| Compound | Space group | Theory | Result |
|---|---|---|---|
| Ge4Si3C | P3m1 | DFT (r2SCAN) | volume of the unit cell (8 atoms) 152.4 Å³ |
| CaMg4Ge3 | P4/mmm | DFT (LDA) | cell volume V 168.1 Å³; number of formula units Z 1 |
| Na2O2·2H2O | C2/m | r2SCAN+rVV10 | cell volume 177.8 Å³; number of formula units Z 2 |
| Ca1 N2 Si1 | P4/nmm | hybrid DFT (HSE06) | cell volume V (8 atoms) 91.57 Å³ |
| Ga1 Ge1 Mo1 O6 | P4₂nm | r2SCAN+U | unit-cell volume 182.2 Å³; number of formula units Z 2 |
| Cu1 Si1 W1 | Pbcm | DFT (r2SCAN) | unit cell volume (Z = 24) 955.4 Å³ |
| VMoSb4 | Cm | AM05 | unit cell volume (12 atoms) 251.2 Å³ |
| GdHfOs2 | Fm-3m | DFT (r2SCAN) | unit-cell volume 294.2 Å³; number of formula units Z 4 |
| Cu1 Te2 | Pnnm | HISS | cell volume V (6 atoms) 151.0 Å³ |
| Co1 Tc3 | P6₃/mmc | DFT (PBEsol) | cell volume 103.5 Å³; number of formula units Z 2; volume per atom 12.94 Å³ |
| Co1 Ge1 Mn1 | I4mm | DFT (PBEsol) | unit cell volume 69.65 Å³; number of atoms in the cell 6 |
| Co1 Nb3 Ni4 Si4 | Pm | PET-OMat-S (machine-learned potential) | volume of the unit cell 156.9 Å³; number of atoms in the cell 12 |
| Bi1 Sc1 Se3 | P2₁/m | SevenNet-l3i5 (machine-learned potential) | unit cell volume (10 atoms) 290.6 Å³; volume per atom 29.06 Å³ |
| BaSrYBiO6 | F-43m | DFT (r2SCAN) | cell volume V 624.8 Å³; number of atoms in the cell 40 |
| Ag1 Cd2 Ga1 Te4 | Pm | DFT (PBEsol) | conventional cell volume (8 atoms) 257.1 Å³ |
| erniggliite (Tl₂As₂SnS₆) | - | optB88-vdW | unit cell volume (Z = 1) 294.4 Å³ |
| Hf1 Mg1 Zn1 | P4/nmm | DFT (LDA) | conventional cell volume (Z = 2) 108.8 Å³ |
| FeSb2 | Pnnm | DFT (PBE) | cell volume 124.0 Å³; number of formula units Z 2; volume per atom 20.67 Å³ |
| AlSi3As4 | P4332 | hybrid DFT (HSE06) | unit cell volume 1505 Å³; number of formula units Z 8; volume per atom 23.52 Å³ |
| Nb11 Os1 | Immm | GFN1-xTB (tight binding) | volume of the unit cell 439.9 Å³; number of atoms in the cell 24 |
| B1 C1 F1 Y4 | R3̄m | DFT (PBEsol) | conventional cell volume (hexagonal axes) 806.8 Å³; number of atoms in the cell 42; volume per atom 19.21 Å³ |
| Ge5 La5 Si2 | C2/m | DFT (r2SCAN) | unit-cell volume 601.2 Å³; number of atoms in the cell 24 |
| MgYZn4 | P6/mmm | DFT (r2SCAN) | volume of the conventional unit cell 109.0 Å³; number of formula units Z 1 |
| fcc Ag | - | SCAN | cell volume 67.65 Å³; number of atoms in the cell 4 |
| Cs2 Cu1 Te4 V1 | Fddd | r2SCAN+rVV10 | unit cell volume (64 atoms) 2392 Å³ |
| Ta5Mn4Pd | P4/mmm | DFT (r2SCAN) | unit cell volume (10 atoms) 146.1 Å³ |
| Br6 Li1 Sc2 | C2/c | r2SCAN+rVV10 | conventional cell volume 972.4 Å³; number of atoms in the cell 36 |
| Ag1 F12 Sb2 | P1̄ | rVV10 | unit cell volume (Z = 1) 217.2 Å³ |
| NaLiRu2Se6 | C2 | MACE-MPA-0 (machine-learned potential) | unit cell volume 429.5 Å³; number of atoms in the cell 20 |
| Co6 Cu1 | R3̄m | SevenNet-l3i5 (machine-learned potential) | volume of the unit cell (hexagonal axes, Z = 3) 232.4 Å³ |
| Mn₃ZnN antiperovskite | - | DFT (r2SCAN) | cell volume V 61.55 Å³; number of atoms in the cell 5; volume per atom 12.31 Å³ |
| Al1 O3 Y1 | R3̄c | DFT (PBE) | conventional cell volume (hexagonal axes) 311.9 Å³; number of formula units Z 6 |